Crystal & Symmetry & Functional & Result \\
\hline
monoclinic Ag3MnF7 & Cm, No. 8 & r2SCAN+U & electron effective mass at 7° from the c axis 24 mₑ; electron eff. mass (7° off the (100) normal) 36 mₑ; electron effective mass along the b axis 50 mₑ \\
hexagonal RbY3F10 & P63mc, No. 186 & r2SCAN & me* in the ab plane 1.2 mₑ; electron mass parallel to the c-axis 1.3 mₑ \\